Calculated properties

DFT-PBEsol predicts that Bi2Se (space group I41/amd) has a unit-cell volume of 375.6 Å³, a number of formula units Z of 4 and a volume per atom of 31.30 Å³.
DFT-r2SCAN gives Fe3Ni (space group Fm-3m) a unit-cell volume (16 atoms) of 185.6 Å³.
revPBE predicts that Li3TlTeSe2 (space group P4/mmm) has a unit-cell volume of 199.2 Å³ and a number of atoms in the cell of 7.
DFT-PBE predicts that TmFe4Al8 (space group I4/mmm) has a unit-cell volume (26 atoms) of 376.7 Å³.
DFT-PBEsol gives CrMoSi4C6 (space group P3m1) a unit-cell volume of 129.9 Å³ and a number of atoms in the cell of 12.
DFT-r2SCAN predicts that Ag3CuSe2 (space group R32) has a unit-cell volume (hexagonal axes) of 381.9 Å³, a number of atoms in the cell of 18 and a volume per atom of 21.22 Å³.
SevenNet-0 (machine-learned potential) gives hexagonal molybdenum phosphide a unit-cell volume (Z = 1) of 29.19 Å³.
r2SCAN+rVV10 gives double perovskite MoZnBa2O6 a unit-cell volume (40 atoms) of 527.5 Å³ and a volume per atom of 13.19 Å³.
DFT-r2SCAN predicts that Rb3K3Cd6AsP5 (space group P31m) has a unit-cell volume of 526.3 Å³, a number of formula units Z of 1 and a volume per atom of 29.24 Å³.
DFT-PBEsol predicts that Ge2S5 (space group C2/m) has a unit-cell volume of 298.6 Å³ and a number of atoms in the cell of 14.
DFT-PBEsol predicts that In2Ga2P3As (space group Cmm2) has a unit-cell volume of 372.5 Å³ and a number of formula units Z of 2.
rev-vdW-DF2 gives MoWSe4 (space group Cc, monoclinic) a unit-cell volume of 493.4 Å³ and a number of formula units Z of 4.
SevenNet-0 (machine-learned potential) gives TiHfN2 (space group Pmmn, orthorhombic) a unit-cell volume of 85.83 Å³ and a number of formula units Z of 2.
DFT-PBEsol predicts that Sn4HgPt3La2 (space group P-4m2, tetragonal) has a unit-cell volume (Z = 1) of 229.3 Å³ and a volume per atom of 22.93 Å³.
PET-OMat-S (machine-learned potential) predicts that NiFe2Mn (space group P4mm, tetragonal) has a unit-cell volume (Z = 1) of 43.14 Å³ and a volume per atom of 10.78 Å³.
PET-MAD-S 1.6+D3(BJ) (machine-learned potential) predicts that ScAl3N4 (space group P-43m, cubic) has a unit-cell volume of 90.35 Å³ and a number of atoms in the cell of 8.
MACE-MPA-0 (machine-learned potential) gives InSc2AlS6 (space group R3) a unit-cell volume (hexagonal axes) of 617.8 Å³ and a number of formula units Z of 3.
SevenNet-l3i5 (machine-learned potential) gives Nb2Ta4C3N3 (space group P-62m, hexagonal) a unit-cell volume (Z = 1) of 136.1 Å³.
DFT-HSE06 predicts that CuLaO2 (space group P63/mmc, hexagonal) has a unit-cell volume of 144.7 Å³ and a number of atoms in the cell of 8.
DFT-r2SCAN gives barium chlorite (space group C2/m, monoclinic) a unit-cell volume (14 atoms) of 243.3 Å³ and a volume per atom of 17.38 Å³.
rev-vdW-DF2 gives Sn3SSe3Te2 (space group P3m1, trigonal) a unit-cell volume (Z = 1) of 247.2 Å³ and a volume per atom of 27.47 Å³.
HSE06+D3(BJ) predicts that PtSnHfSe6 (space group Cm, monoclinic) has a unit-cell volume of 407.8 Å³ and a number of formula units Z of 2.
r2SCAN+rVV10 gives SiTe3 (space group R3) a unit-cell volume (hexagonal axes, 24 atoms) of 817.2 Å³.
PET-OMAD-S (machine-learned potential) gives Ca3HfZr2Bi6 (space group C2/m) a unit-cell volume of 692.8 Å³ and a number of formula units Z of 2.